Within PBEsol, NbRhSi (space group F-43m) is found to have a hole mass (harmonic mean over directions) of 0.390 m_e, a shear modulus (Hill average) of 81.51 GPa, a Young's modulus (Hill average) of 215.4 GPa, an elastic constant C11 of 281.2 GPa and an elastic constant C12 of 160.9 GPa.
Within HLE17, Lu2TaNbO8 (space group I-4) is found to have a hole mass (harmonic mean over directions) of 2.393 m_e.
AuF6GaNa2 (space group C2/m) (-1% (100) biaxial strain) was studied in HSE06 (remark: doubtful), where its hole mass (harmonic mean over directions) equals 5.563 m_e.
Within r²SCAN+D3(BJ), C11H15AgCl2N2O2 (space group P1) is found to have a hole mass (harmonic mean over directions) of 3.586 m_e.
BiO12Ra2Sb3 (space group C2) was studied in r2SCAN (remark: doubtful), where its hole mass (harmonic mean over directions) equals 3.723 m_e.
Within mBJ, ordered Ga0.875Al0.125S (space group P3m1) (+2% (0001) biaxial strain, out-of-plane dimension fixed) is found to have a hole mass (harmonic mean over directions) of 1.246 m_e.
AgAuRb2Se2 (space group C2/m) was studied in BEEF-vdW, where its hole mass (harmonic mean over directions) equals 1.289 m_e, its shear modulus (Hill average) equals 5.50 GPa, its Young's modulus (Hill average) equals 14.53 GPa, its Poisson's ratio (Hill average) equals 0.322 and its longitudinal speed of sound in a polycrystal equals 2.153 km/s.
Within r²SCAN+D3(BJ)-ATM, YBr3 (space group R-3) is found to have a hole mass (harmonic mean over directions) of 1.203 m_e.
Within LAK, Ge2Si3Sn (space group I-4m2) is found to have a hole mass (harmonic mean over directions) of 0.163 m_e.
Within mBEEF, HgK2Se (space group Fm-3m) is found to have a hole mass (harmonic mean over directions) of 0.707 m_e.
RbLaTl2I6 (space group R3) was studied in r2SCAN, where its hole mass (harmonic mean over directions) equals 0.978 m_e.
Within LDA, C2N2 (space group Pbca) (1 GPa) is found to have a hole mass (harmonic mean over directions) of 3.040 m_e.
BeCd2S2Se2Zn (space group Pm) was studied in MS0, where its hole mass (harmonic mean over directions) equals 0.424 m_e and its energy of mixing from BeCdSSe and ZnCdSSe in the Pmc21 structure equals 9.616 meV/atom.
NbRb3Se4 (space group I-43m) was studied in r²SCAN-L, where its hole mass (harmonic mean over directions) equals 1.332 m_e.
Sr3SeTeS (space group C2/m) was studied in LDA, where its hole mass (harmonic mean over directions) equals 0.386 m_e.
Within HISS, C20H16Br2 (space group P-1) (-1.5% (001) biaxial strain) (remark: doubtful) is found to have a hole mass (harmonic mean over directions) of 6.136 m_e.